triclinic Ga₄O₃ (P1) | r2SCAN | magnetic moment per formula unit 0.00 μB
Cs4In3AlSi2P8 (P21212) | r2SCAN+rVV10 | magnetic moment per formula unit 0.00 μB
Pd13Ge2 (C2/m) | r2SCAN | magnetic moment per formula unit 0.00 μB
monoclinic CuMnZr₂F₁₁ (C2/m) | r2SCAN (remark: another spin order may be lower) | magnetic moment per formula unit 5.00 μB
orthorhombic CoC₄N₂H₄Br₂ (Cmmm) | PBEsol+SOC (remark: another spin order may be lower) | magnetic moment per formula unit 2.91 μB
cubic Mg₂PtCd (Fm3̄m) | r2SCAN | magnetic moment per formula unit 0.00 μB
tetragonal PaBr₄ (I4₁/amd) | r2SCAN+rVV10 | magnetic moment per formula unit 0.00 μB
tetragonal InAlTe₂ (I4/mcm) | r2SCAN+rVV10 | magnetic moment per formula unit 0.00 μB
orthorhombic Cs₂KTiF₆ (Immm) | r2SCAN+U (remark: the magnetic order is undecided) | magnetic moment per formula unit 1.0 μB
RuCoCuAl (P4mm) | PBEsol+SOC (remark: another spin order may be lower) | magnetic moment per formula unit 1.56 μB
Y3W(PO4)4 (P1) | r2SCAN (remark: the magnetic order is undecided) | magnetic moment per formula unit 3.00 μB
tetragonal CoNi₂Pd (I4̄m2) | PBEsol (remark: another spin order may be lower) | magnetic moment per formula unit 3.36 μB